First-principles data

AgPu$_2$S$_4$ (space group No. 227) was studied in r2SCAN+rVV10, where its reflectivity (450 nm) equals 25 %, its reflectivity (550 nm) equals 23 %, its reflectivity (633 nm) equals 25 % and its reflectivity (650 nm) equals 24 %.

Within r2SCAN meta-GGA, CaLa2YRu (space group P4/mmm) is found to have a reflectivity (450 nm) of 50 %, a reflectivity (550 nm) of 49 %, a reflectivity (633 nm) of 53 % and a reflectivity (650 nm) of 55 %.